Computed values

formula; space group; method; remark; n-type doping limit below the CBM [eV]
tetragonal BaMoO4; -; r2SCAN with HSE06 band edges; only lower bounds; 0.04
Sc2(SeO3)3; P63/m; r2SCAN with HSE06 band edges; only lower bounds; 1.59
ilmenite-type LiNbO3; R-3; r2SCAN with HSE06 band edges; only lower bounds; 0.76